Simulation summary

At the r2SCAN+rVV10 level, Tm6CoBi2 (P-62m) (remark: 4f moments left out) shows a slope of ln(magnetic moment) vs. ln(volume) of 0.68 and a bulk modulus B of 66.6 GPa. At the DFT-r2SCAN level, La6RhAl2 (P-62m) shows a slope of ln(magnetic moment) vs. ln(volume) of 5.49 and a bulk modulus B of 35.7 GPa. At the DFT-r2SCAN level, Ca4BiTe2Br (I4/mmm) shows a highest Γ-point phonon frequency of the simulation cell of 179.3 1/cm. At the DFT-r2SCAN level, BaNb10SiO19 (P63) shows a Vzz(Ba) of 0.87 ×10²¹ V/m², a η of the EFG at Ba of 0.02, a size of the Ba NMR quadrupolar coupling CQ of 4.99 MHz, a highest Ba NQR frequency of 2.49 MHz, a Vzz(Si) of 2.27 ×10²¹ V/m² and a η of the EFG at Si of 0.00. According to DFT-r2SCAN, CsRbMgPb (P21/m) has a size of the Rb NMR quadrupolar coupling CQ of 6.88 MHz, a highest Rb NQR frequency of 3.69 MHz, a Vzz(Mg) of -3.70 ×10²¹ V/m², a η of the EFG at Mg of 0.14, a size of the Mg NMR quadrupolar coupling CQ of 17.8 MHz and a highest Mg NQR frequency of 5.32 MHz. According to r2SCAN and r2SCAN+rVV10, ZnBeTe2 (Cm) has an ε∞ of 7.38, an ε_ionic of 1.96, a refractive index of 2.72, a linear birefringence of 0.025, a below-gap reflectance of 0.213 and a clamped-ion polarisability of 16.3 Å³ per formula unit. At the r2SCAN+rVV10 level, TlUBr6 (Cc) shows an energy above the convex hull of 0.0 meV per atom, a crystal binding energy relative to isolated atoms of 3.48 eV/atom, a volumetric mass density of 5.13 g/cm³ and a formation enthalpy with spin-orbit coupling of -1.313 eV/atom. At the DFT-PBEsol level, a neutral vacancy on the tin sublattice (6-fold site) in CsRbHgSn (Amm2) (supercell size: 32 atoms) shows an average outward displacement of the defect's nearest neighbors of -0.386 Å and a max. displacement of host atoms of 0.404 Å.